DFT results

| crystal | space group | system | theory | remark | result | observed |
|---|---|---|---|---|---|---|
| SrSn(010) (Cmcm) on KF(100) (Fm-3m) | - | - | r2SCAN+rVV10 | - | minimum atom–atom distance between film and substrate 2.50 Å; interfacial dipole 2.05 eV | - |
| La2BiCuS5 | Pnma | - | r2SCAN meta-GGA | - | position of the strongest infrared absorption band 164 1/cm; intensity of the strongest infrared line 1081 km/mol; total infrared absorption intensity 5297 km/mol; wavenumber of the highest-lying longitudinal polar phonon 318 1/cm | - |
| CaWO4 | P2/c | - | r2SCAN meta-GGA | - | B/G ratio 2.32; longitudinal speed of sound 4.59 km/s; transverse elastic wave velocity v_t 2.40 km/s; Debye velocity 2.68 km/s; characteristic Debye temperature Θ 342 K; theoretical minimum κ_L 0.96 W/(m·K) | CaWO4 (I41/a): Debye temperature = 355 K; CaWO4 (tetragonal, I41/a): longitudinal speed of sound = 4.616 km/s (293 K, Hill average of measured adiabatic single-crystal elastic constants), transverse speed of sound = 2.472 km/s (293 K, Hill average of measured adiabatic single-crystal elastic constants) |
| Y3C2 | P-3m1 | - | r2SCAN+SOC | - | volume 21.3 Å3/atom | - |
| MgCdSe2 | P-4m2, #115 | +1.5% biaxial strain in the (100) plane, other dimensions held | GGA-PBEsol | - | frequency of the lowest Γ-point optical mode (negative values denote imaginary frequencies) 41.47 1/cm | - |
| RbTmO2(0001) (R-3m) on LuPO4(100) (I4_1/amd) | - | - | r2SCAN+rVV10 | - | work of separation W_sep 0.293 J m⁻²; minimum atom–atom distance between film and substrate 3.15 Å; interfacial dipole -0.435 eV | - |
| CaCuGe2O6 | C2/c, #15 | - | r2SCAN meta-GGA | - | magnetic moment 0.00 μ_B/atom | - |
| barium phosphide (Ba3P2) | P-3m1, #164 | - | BEEF-vdW | - | frequency of the lowest Γ-point optical mode (negative values denote imaginary frequencies) 67.25 1/cm | - |
| Ta4VTi5 | P4/mmm | on the lattice of Ta4VMn5 | r2SCAN+rVV10 | - | calculated band-gap energy 0.00 eV | - |
| Cs2LiGdCl6 | Fm-3m, #225 | - | r2SCAN+rVV10 | - | formation enthalpy -2.51 eV/atom | - |
| Ca2Ni2Si | C2/c | - | r2SCAN meta-GGA | - | principal component of the electric field gradient at the calcium site 3.62 ×10²¹ V/m²; electric field gradient asymmetry η at the calcium nucleus 0.79; Ca NQCC (absolute value) 3.57 MHz; highest Ca NQR frequency 0.715 MHz; principal component of the electric field gradient at the nickel site 3.45 ×10²¹ V/m²; electric field gradient asymmetry η at the nickel nucleus 0.97 | - |
| FrCuPuTe3 | Cmcm, #63 | - | r2SCAN+rVV10 | - | average QTAIM atomic volume of Fr 43.2 Å^3; average QTAIM atomic volume of Cu 16.5 Å^3; average QTAIM atomic volume of Pu 21.6 Å^3; average QTAIM atomic volume of Te 43.9 Å^3 | - |
| Ba2InTiSe5 | Cmc21 | - | r2SCAN+rVV10 shifted to the HSE06 gap | - | long-wavelength index of refraction 2.49; high-frequency dielectric constant 6.21; real part of the complex refractive index at 589 nm 2.76; long-wavelength birefringence 0.083; birefringence at 589 nm 0.342; direct optical absorption onset E_onset at 1 μm⁻¹ 2.12 eV | - |
| FePt4 | R-3m, #166 | - | r2SCAN meta-GGA | - | ρλ figure of merit along the worst transport axis 13.3 ×10⁻¹⁶ Ω m²; degree of spin polarization of the current 4 % | - |
| YSn | Cmcm, #63 | - | r2SCAN meta-GGA | - | N_4d(E_F) of Y in states/(eV·Y atom) 0.70; N_5s(E_F) of Sn in states/(eV·Sn atom) 0.011; N_5p(E_F) of Sn in states/(eV·Sn atom) 0.19 | - |
| RuPt | P-6m2, #187 | - | HISS | - | calculated band-gap energy 0.00 eV | - |
| MgScYAl | F-43m | - | DFT-LDA | without LO-TO splitting | highest optical phonon frequency at Γ 264 1/cm | - |
| o-lithium borohydride | - | - | r2SCAN meta-GGA | - | principal component of the electric field gradient at the lithium site 0.032 ×10²¹ V/m²; electric field gradient asymmetry η at the lithium nucleus 0.60; Li NQCC (absolute value) 0.031 MHz; highest Li NQR frequency 0.016 MHz; principal component of the electric field gradient at the boron site 0.123 ×10²¹ V/m²; electric field gradient asymmetry η at the boron nucleus 0.10 | - |
| RbTmO2 | R-3m, #166 | at 300 K | r2SCAN meta-GGA | - | cubic-to-harmonic force ratio in percent at classical thermal displacements 18; Γ_4ph as a percentage of Γ_total for heat-carrying phonons 13; percentage contribution of tunneling to thermal conductivity 1 | - |
| SrCaMgAsP | Cmc2_1, #36 | - | r2SCAN+rVV10 | - | formation enthalpy -1.29 eV/atom | - |
| Ca7Sn3N2 | Cmmm, #65 | - | HSE06 hybrid DFT | - | calculated band-gap energy 0.00 eV | - |
| Sc2Mg6Zr | P6/mmm, #191 | - | r2SCAN meta-GGA | - | g(E_F) 0.90 per eV per atom | - |
| PdPt7Bi2Sb2 | I4/mmm | - | r2SCAN meta-GGA | - | unscreened Drude plasma frequency ħω_p 4.44 eV; lowest principal unscreened plasma frequency 2.56 eV; lowest plasmon energy ħω_pl 13.61 eV; plasmonic quality factor −ε_1/ε_2 at 633 nm 0.64; total solar absorptance of an opaque surface 32 %; visible light transmittance of a 10 nm film 25 % | - |
| Zr2RuCo3 | R-3m, #166 | - | HISS | doubtful: the cells may be in different spin or electronic states, so their differences needn't come from the stated change; without LO-TO splitting | highest optical phonon frequency at Γ 325 1/cm | - |
| KGeBi | R3m, #160 | on the lattice of KGeSb | r2SCAN50 | - | calculated band-gap energy 2.24 eV | - |
| MnCo2Al4 | R-3m, #166 | (10-11) facet, Al termination above Co, Al and Mn | r2SCAN meta-GGA | - | Δz of surface Al (positive away from the slab center) -0.04 Å | - |
| Nb6Ni7 | R-3m, #166 | - | r2SCAN meta-GGA | - | volume 13.7 Å3/atom | - |
| La2IrPt | P-3m1, #164 | - | r2SCAN meta-GGA | - | electron occupation of the 5d subshell per lanthanum atom 2.1; mean energy of the filled lanthanum 5d states measured from the Fermi level -2.68 eV; electron occupation of the 4f subshell per lanthanum atom 0.2; mean energy of the filled lanthanum 4f states measured from the Fermi level -2.40 eV; electron occupation of the 5d subshell per iridium atom 8.0; mean energy of the filled iridium 5d states measured from the Fermi level -2.42 eV | - |
| Cs2SI4 | I4/mmm, #139 | - | GGA-PBEsol | - | effective mass of electrons 0.52 m0 | - |
| Hf5Al3N | P6_3/mcm, #193 | neutral missing aluminum atom, Al-rich | r2SCAN meta-GGA | - | unrelaxed defect formation energy 3.05 eV | - |
| AgZnPS4 | Pna2_1, #33 | missing sulfur atom, site 4a at 0.17 0.95 0.85 | HSE06 hybrid DFT | further charges may be stable | (2+/+) CTL above the VBM 0.60 eV; (2+/+) CTL below the CBM 2.80 eV; (+/0) CTL above the VBM 0.79 eV; (+/0) CTL below the CBM 2.60 eV | - |
| K4Au8Ga | C2/m, #12 | - | r2SCAN meta-GGA | - | calculated band-gap energy 0.00 eV | - |